Calculated properties

Task: estimate the HSE06 result for CsNbCl6 [R-3] (at 8 GPa) (remark: without LO-TO splitting).
Answer: highest Γ-point phonon frequency 404 1/cm

Task: estimate the GW (G0W0 from PBE) result for chalcopyrite copper gallium ditelluride (-0.5% uniaxial strain along [110]).
Answer: computed lowest direct band-gap energy E$_{dir}$ 0.980 eV
Experimentally, unstrained CuGaTe2 (chalcopyrite, I-42d) has a band gap of 1.18 eV.

Task: estimate the r2SCAN result for HfZr2Au [P4mm].
Answer: plasma energy 2.86 eV, √⟨v_F²⟩ 3.30 ×10⁵ m/s, ρ$_{0}$ × λ 21.6 ×10⁻¹⁶ Ω m², plasma frequency along the direction where it is lowest 2.29 eV, max. plasma freq. 3.11 eV and electrical resistivity times electron mean free path (ρ·λ) for transport along the best axis 18.8 ×10⁻¹⁶ Ω m²

Q: What does HSE06 with spin–orbit coupling give for Al0.9375Ga0.0625Sb/GaSb on Al0.9375Ga0.0625Sb(001)?
A: The electron barrier from Al$_{0.9375}$Ga$_{0.0625}$Sb into GaSb is -0.546 eV, the hole barrier from Al$_{0.9375}$Ga$_{0.0625}$Sb into GaSb is -0.481 eV, the computed band gap of Al$_{0.9375}$Ga$_{0.0625}$Sb is 1.503 eV and the computed band gap of GaSb is 0.477 eV.

Q: What does HSE06+D3 give for bcc sulfur(VI) fluoride (at 2 GPa)?
A: The lowest Γ-point phonon frequency excluding acoustic modes (imaginary reported as negative) is -56.65 1/cm.

Task: estimate the r2SCAN+U result for the neutral point defect $\mathrm{v_{Ni}}$ in Ni(VO)$_{2}$(PO$_{4}$)$_{2}$·4H$_{2}$O [I4/m] (Ni-rich).
Answer: net magnetic moment change Δμ -4 μ_B

Q: What does r2SCAN+rVV10 with HSE06 band edges give for YPt$_{3}$(110) on AlGaAs$_{2}$(100) [zincblende (110)] (remark: this method failed a lab check: a barrier's change between two metals on one substrate)?
A: The n-type Schottky barrier height is 0.94 eV and the p-type Schottky barrier height is 0.81 eV.

Task: estimate the r2SCAN result for Cu3AlSe4 [I-42m].
Answer: ε″ (interband, 0.5 eV) 41, ε″ (interband, 0.75 eV) 18, ε″ (interband, 1 eV) 6.5, ε″ (interband, 1.25 eV) 3.1, ε″ (interband, 1.5 eV) 1.2 and ε″ (interband, 2 eV) 0.59